W₂Ru₄IrPt (C2), C2 site ordering by PET-MAD-S 1.6 (machine-learned potential) → transverse speed of sound in a polycrystal 2.995 km/s, elastic Debye temperature 409.2 K